P-3m1 CaMg2Sb2(0001) on Cmcm La3TaO7(110) was studied in r2SCAN+rVV10 with HSE06 band edges, where its valence band offset ΔEv (positive if lower in the substrate) equals 3.42 eV and its conduction band offset ΔEc (positive if lower in the substrate) equals -0.33 eV.

Within r2SCAN+rVV10 with HSE06 band edges, a SrWO4(001) [I4_1/a]/SnO(001) [P4/nmm] junction is found to have a valence band offset ΔEv (positive if lower in the substrate) of -3.84 eV and a conduction band offset ΔEc (positive if lower in the substrate) of 1.87 eV.

a TbN(100) [Fm-3m]/Ge(100) [Fd-3m] junction was studied in r2SCAN+rVV10 with HSE06 band edges (remark: 4f levels left out), where its valence band offset ΔEv (positive if lower in the substrate) equals -1.16 eV and its conduction band offset ΔEc (positive if lower in the substrate) equals -1.10 eV.

P63/mmc LiO(11-20) on Fd-3m Si(110) was studied in r2SCAN+rVV10 with HSE06 band edges, where its valence band offset ΔEv (positive if lower in the substrate) equals -3.34 eV and its conduction band offset ΔEc (positive if lower in the substrate) equals -0.10 eV.

a Ho2O2Se(0001) [P-3m1]/AlAs(110) [F-43m] junction was studied in r2SCAN+rVV10 with HSE06 band edges (remark: 4f levels left out), where its valence band offset ΔEv (positive if lower in the substrate) equals -0.68 eV and its conduction band offset ΔEc (positive if lower in the substrate) equals 0.30 eV.

a CdF2(111) [Fm-3m]/BiO2(111) [C2/c] junction was studied in r2SCAN+rVV10 with HSE06 band edges, where its valence band offset ΔEv (positive if lower in the substrate) equals -1.64 eV and its conduction band offset ΔEc (positive if lower in the substrate) equals 1.28 eV.

Within r2SCAN+rVV10 with HSE06 band edges, a LiH(100) [Fm-3m]/Ba2SnO4(001) [I4/mmm] junction is found to have a valence band offset ΔEv (positive if lower in the substrate) of 1.47 eV and a conduction band offset ΔEc (positive if lower in the substrate) of 1.01 eV.

Within r2SCAN+rVV10 with HSE06 band edges, a Sb2TeSe2(0001) [R3m]/CdSe(10-10) [P6_3mc] junction is found to have a valence band offset ΔEv (positive if lower in the substrate) of 0.71 eV.

a CdTe(100) [F-43m]/MgF2(100) [P4_2/mnm] junction, fit 2 was studied in r2SCAN+rVV10 with HSE06 band edges, where its valence band offset ΔEv (positive if lower in the substrate) equals 5.94 eV and its conduction band offset ΔEc (positive if lower in the substrate) equals -2.40 eV.

Within r2SCAN+rVV10 with HSE06 band edges, a Li3TaO4(001) [C2/c]/CuCrO2(1-102) [R-3m] junction is found to have a valence band offset ΔEv (positive if lower in the substrate) of -2.22 eV and a conduction band offset ΔEc (positive if lower in the substrate) of 0.67 eV.

Within r2SCAN+rVV10 with HSE06 band edges, a SnS(100) [Pnma]/MgB7(001) [Imma] junction is found to have a valence band offset ΔEv (positive if lower in the substrate) of 0.73 eV.

a MgGeP2(100) [I-42d]/Sr2TiO4(001) [I4/mmm] junction was studied in r2SCAN+rVV10 with HSE06 band edges, where its valence band offset ΔEv (positive if lower in the substrate) equals 3.13 eV and its conduction band offset ΔEc (positive if lower in the substrate) equals 1.68 eV.

P-4m2 AlInAs2(001) [zincblende (100)] on I-42d ZnSnP2(100), fit 3 was studied in r2SCAN+rVV10 with HSE06 band edges (remark: not checked against measurements), where its valence band offset ΔEv (positive if lower in the substrate) equals 0.15 eV and its conduction band offset ΔEc (positive if lower in the substrate) equals -0.17 eV.

Within r2SCAN+rVV10 with HSE06 band edges, a Sr2NI(10-14) [R-3m]/BaSnO3(110) [Pm-3m] junction is found to have a valence band offset ΔEv (positive if lower in the substrate) of 2.41 eV and a conduction band offset ΔEc (positive if lower in the substrate) of 2.63 eV.

Within r2SCAN+rVV10 with HSE06 band edges, P21/c LaTaO4(100) on P21/c La2Si2O7(011) is found to have a valence band offset ΔEv (positive if lower in the substrate) of 0.220 eV and a conduction band offset ΔEc (positive if lower in the substrate) of -1.73 eV.

Within r2SCAN+rVV10 with HSE06 band edges, P-421m AgYTe2(101) on I41/a BaMoO4(101) is found to have a valence band offset ΔEv (positive if lower in the substrate) of 2.69 eV and a conduction band offset ΔEc (positive if lower in the substrate) of -1.40 eV.